DFT results

r²SCAN predicts that rhombohedral Lu2ZrS (R-3m) has a formation enthalpy of -0.97 eV per atom.

r²SCAN gives EuHfN2 (R-3m) a formation enthalpy of -1.76 eV per atom.

r²SCAN predicts that orthorhombic BaPd2H3 (Cmmm) has a formation enthalpy of -0.45 eV per atom.

r²SCAN gives cubic Ni2CuSn (Fm-3m) a formation enthalpy of -0.10 eV per atom.

r²SCAN predicts that ZrMnCoNi (F-43m) has a formation enthalpy of -0.31 eV per atom.

r²SCAN predicts that Ca4AsCl5 (Cmmm) has a formation enthalpy of -2.41 eV per atom.

r²SCAN+rVV10 predicts that tetragonal LiSeH (P41) has a formation enthalpy of -0.73 eV per atom.

GGA-PBEsol predicts that CdZn2S3 (P3m1) has a formation enthalpy of -0.72 eV per atom.